Simulation summary

Calculations on monoclinic IrSiTe (P21/c) with r2SCAN+rVV10 yield an enthalpy of formation of -0.55 eV per atom.
Calculations on tetragonal AgAu2 (I4/mmm) with AM05 yield an enthalpy of formation of -0.02 eV per atom.